compound; symmetry; observed; theory; effective mass of electrons [m0]
Br6 Li1 Rb1 W1; C2/c; -; r2SCAN+U+rVV10; 4.00
Rb2CaCd2S4; C2/m; -; r2SCAN+rVV10; 0.31
B1 N4 P1 Si1; R3; -; PBEsol; 1.55
rock-salt ZnO; Fm-3m; ZnO (wurtzite, P63mc): electron mass = 0.28 m_e (isotropic); r2SCAN; 0.22